First-principles data

Task: estimate the DFT-r2SCAN result for ordered Sn0.0625Si0.4375Ge0.5 (space group Pmm2).
Answer: length of lattice vector a 3.968 Å, lattice parameter b 7.941 Å and c lattice constant 11.23 Å

Q: What does DFT-r2SCAN give for ScZrZn4 (space group F-43m)?
A: The colour parameter L* is 79, the color coordinate a* is 2, the b* value is 14 and the metric chroma C*ab is 14.

Q: What does DFT-r2SCAN give for Fe6CoAl (space group P4/mmm)?
A: The net spin moment is 2.18 Bohr magnetons per atom.

Task: estimate the DFT-r2SCAN result for ZrTiCu (space group I4mm).
Answer: 4d-projected local density of states at the Fermi level per eV per zirconium atom 0.46, 3d-projected local density of states at the Fermi level per eV per titanium atom 0.53 and 3d-projected local density of states at the Fermi level per eV per copper atom 0.068